Computed values

Calculations on intermetallic La<sub>8</sub>RhIn<sub>3</sub> (space group No. 186) with r²SCAN yield a formation energy of -0.5 eV/atom. With r²SCAN, we obtain for ReN2 (space group P21/c) a resistivity times mean free path along worst axis of 316 ×10⁻¹⁶ Ω m². With r²SCAN, we obtain for H1 Lu1 Po1 (space group No. 187) a field gradient Vzz (Lu) of 4.76 ×10²¹ V/m², a field gradient's asymmetry (Lu) of 0.00, a quadrupole coupling size (Lu) of 402 MHz, a highest NQR line (Lu) of 86.1 MHz, a field gradient Vzz (H) of -0.34 ×10²¹ V/m² and a field gradient's asymmetry (H) of 0.00. Calculations on Al substituting for Co in Co3N (space group P6322) (1 in 18) with r²SCAN yield a lattice constant a of 4.548 Å, a lattice constant c of 4.295 Å, a mean distance from the doped site to its 2 nearest neighbours of 1.986 Å and a change in volume per atom of 1.386 %. Calculations on the potassium lithium plutonium bromide K<sub>2</sub>LiPuBr<sub>6</sub> (space group No. 14) with HSE06 yield a computed least direct gap of 3.46 eV. Calculations on As1 Ge1 P1 (space group No. 1) with r2SCAN+rVV10 yield a volume of 24 Å³/atom. Calculations on the (2 0 -1) surface plane of chromium vanadium sulfide CrV<sub>2</sub>S<sub>4</sub> (space group No. 12) (S-terminated, with VS beneath) with r²SCAN yield a moment within spheres of topmost atoms (V) of 1.65 μB and a moment within spheres of topmost atoms (Cr) of 2.69 μB. Calculations on the (10-11) surface of Na4BaAs2 (space group R-3m) (12.8 Å film) with r²SCAN yield a surface energy of 0.4 J/m2.